crystal & symmetry & theory & maximum altermagnetic spin splitting [eV] & mean altermagnetic spin-splitting energy ⟨ΔE⟩ [eV] & stabilization energy of the best altermagnetic state over the best non-altermagnetic state [meV per magnetic atom] \\
\hline
alpha-diiron trioxide & R-3c & r2SCAN+U & 0.42 & 0.070 & 69.9 \\